Calculated properties

With r²SCAN+rVV10, we obtain for Pbam Y4C5(010) on Pmn21 Ag3PSe4(110) a minimum interfacial distance of 2.00 angstrom and an interface dipole of -1.83 eV.
With r²SCAN+rVV10, we obtain for YB₁₂(111) grown on Y₂C(0001) a minimum interfacial distance of 2.45 angstrom.